Simulation summary

[PBE+D3] NaYbS2 in R-3m (remark: in its own antiferromagnetic order): total spin moment = 0.00 μB/formula unit